Simulation summary

PET-OMat-S (machine-learned potential) gives tetragonal Ni₅B (I4/mmm) a volume of the conventional unit cell of 124.5 Å³ and a number of formula units Z of 2. r2SCAN meta-GGA predicts that monoclinic Rb₃ZnP₂H (Cm) has a volume of the conventional unit cell of 463.8 Å³, a number of atoms in the cell of 14 and a volume per atom of 33.13 Å³. r2SCAN meta-GGA predicts that ScMgPd2 (Fm-3m) has a volume of the conventional unit cell of 269.8 Å³, a number of formula units Z of 4 and a volume per atom of 16.86 Å³. rev-vdW-DF2 gives trigonal PbCl₂ (lead(II) chloride) (P3̄m1) a volume of the conventional unit cell (3 atoms) of 92.27 Å³ and a volume per atom of 30.76 Å³. r2SCAN meta-GGA gives cubic CdO (cadmium(II) oxide) (Fm3̄m) a volume of the conventional unit cell (Z = 4) of 104.2 Å³. r2SCAN meta-GGA predicts that monoclinic SrZn₂Ge₂ (C2/m) has a volume of the conventional unit cell (Z = 2) of 202.2 Å³. r2SCAN meta-GGA predicts that TiTaMn4 (F-43m) (remark: doubtful) has a volume of the conventional unit cell of 319.5 Å³ and a number of formula units Z of 4. PBE0 predicts that cubic HfMnIrSn (F4̄3m) has a volume of the conventional unit cell (Z = 4) of 255.7 Å³ and a volume per atom of 15.98 Å³. PET-OMat-S (machine-learned potential) predicts that Na2Ca2PAs (P4mm) has a volume of the conventional unit cell of 177.2 Å³ and a number of formula units Z of 1. r2SCAN meta-GGA predicts that hexagonal Ta₃B₂P (P6₃/mmc) has a volume of the conventional unit cell of 159.8 Å³ and a number of atoms in the cell of 12. r2SCAN+rVV10 predicts that trigonal LiHgPaCl₆ (P3̄1c) has a volume of the conventional unit cell of 607.7 Å³ and a number of atoms in the cell of 18. r2SCAN+rVV10 predicts that monoclinic NaGeBr₃ (Cc) has a volume of the conventional unit cell of 601.4 Å³ and a number of formula units Z of 4. r2SCAN meta-GGA predicts that tetragonal CeCu₂Sn₂ (P4/nmm) has a volume of the conventional unit cell (Z = 2) of 211.2 Å³. r2SCAN meta-GGA gives trigonal Ca₂MgO₃ (P3̄m1) a volume of the conventional unit cell of 73.83 Å³ and a number of formula units Z of 1. r2SCAN meta-GGA gives orthorhombic Zr₃BN (Cmcm) a volume of the conventional unit cell of 300.6 Å³ and a number of formula units Z of 4. DFT (PBEsol) predicts that monoclinic TlNbO₄ (P2/c) has a volume of the conventional unit cell (Z = 2) of 153.3 Å³ and a volume per atom of 12.77 Å³. PET-OMat-S (machine-learned potential) gives orthorhombic LuAu₃ (Pmmn) a volume of the conventional unit cell (Z = 2) of 154.6 Å³. r2SCAN meta-GGA gives α-GaPO4 (P3121) a volume of the conventional unit cell (Z = 3) of 230.9 Å³. r2SCAN meta-GGA gives tetragonal IrTi₇ (I4/mmm) a volume of the conventional unit cell of 261.7 Å³, a number of atoms in the cell of 16 and a volume per atom of 16.36 Å³. PET-MAD-S 1.6 (machine-learned potential) predicts that Mg2SiO4 (Fddd) has a volume of the conventional unit cell (Z = 8) of 582.1 Å³ and a volume per atom of 10.39 Å³. PBE+D3 gives P2O5 (Fdd2) a volume of the conventional unit cell (56 atoms) of 699.1 Å³. r2SCAN+D3(BJ) predicts that tetragonal KHg₄Bi₃ (P4/mmm) has a volume of the conventional unit cell of 252.9 Å³, a number of atoms in the cell of 8 and a volume per atom of 31.61 Å³. r2SCAN+D3(BJ) gives monoclinic YIn₃O₆ (Pc) a volume of the conventional unit cell of 252.7 Å³, a number of atoms in the cell of 20 and a volume per atom of 12.64 Å³. DFT (PBEsol) gives tetragonal V₇Ru (I4/mmm) a volume of the conventional unit cell (16 atoms) of 206.1 Å³.